First-principles data

rev-vdW-DF2 predicts that Mo₅NbTi (space group #42) has a DOS near EF (about ±0.2 eV) of 0.798 states/eV per atom. HSE predicts that CuMoTi₂ (space group #225) has a DOS near EF (about ±0.2 eV) of 0.577 states/eV per atom and an average band velocity magnitude at EF of 4.673 10⁵ m/s. r²SCAN predicts that TiCo2Si6 (space group P-3m1) (-3% biaxial strain in the (11-20) plane, other dimensions held) has a DOS near EF (about ±0.2 eV) of 0.320 states/eV per atom and an avg. in-plane stress (+ = tension) of -13.16 GPa. r²SCAN predicts that MoZr₂Mg (space group #123) has a DOS near EF (about ±0.2 eV) of 0.895 states/eV per atom and an average band velocity magnitude at EF of 3.360 10⁵ m/s. r²SCAN predicts that Mn₄V₃Si (space group #166) (+2% uniaxial strain along [1-100]) (remark: doubtful) has a DOS near EF (about ±0.2 eV) of 0.374 states/eV per atom, a spin polarization ratio near the Fermi energy of -85.30 % and a max. atomic spin moment ms of 1.199 μ_B. optPBE-vdW gives Bi₂HgInAs₂ (space group #6) (on the lattice of CdHgBi2As2) a DOS near EF (about ±0.2 eV) of 0.469 states/eV per atom. OFR2 gives RhRuZr₆ (space group #139) (-3.6% biaxial strain in the (001) plane) a DOS near EF (about ±0.2 eV) of 1.034 states/eV per atom. optB88-vdW gives Li₅Ge (space group #155) a DOS near EF (about ±0.2 eV) of 0.342 states/eV per atom. r²SCAN predicts that the (100) surface of Ag8As (space group I4/mmm) (4.3 Å film) (remark: doubtful) has a DOS near EF (about ±0.2 eV) of 0.404 states/eV per atom. LDA (VWN) predicts that Ga₂Co₂Ge (space group #164) has a DOS near EF (about ±0.2 eV) of 0.654 states/eV per atom. r²SCAN gives Ni₂Pd₅Sb (space group #139) a DOS near EF (about ±0.2 eV) of 0.874 states/eV per atom, a spin polarization ratio near the Fermi energy of -50.59 % and a max. atomic spin moment ms of 0.932 μ_B. HSE predicts that a (100)-oriented Au₄Pd₃Y surface (space group #71) (9.9 Å film) has a DOS near EF (about ±0.2 eV) of 0.274 states/eV per atom. r²SCAN gives a (112̄0)-oriented AlGaPd₂Mg₄ surface (space group #187) (6.6 Å film) a DOS near EF (about ±0.2 eV) of 0.398 states/eV per atom. r²SCAN gives the (10-10) surface of Zr6CuAs2 (space group P-62m) (19.2 Å film) a DOS near EF (about ±0.2 eV) of 0.892 states/eV per atom. GGA-PBEsol predicts that InKSi (space group #187) (on the lattice of KGaSi) has a DOS near EF (about ±0.2 eV) of 0.205 states/eV per atom and an average band velocity magnitude at EF of 3.702 10⁵ m/s. HSE predicts that Fe₇Pt₂ (space group #162) has a DOS near EF (about ±0.2 eV) of 0.354 states/eV per atom, a spin polarization ratio near the Fermi energy of -33.15 % and a max. atomic spin moment ms of 3.279 μ_B.